Formula; Symmetry; Method; Conventional cell volume [Å³]; Number of formula units Z
ZnMgO₂; No. 115; LDA; 46.50; 1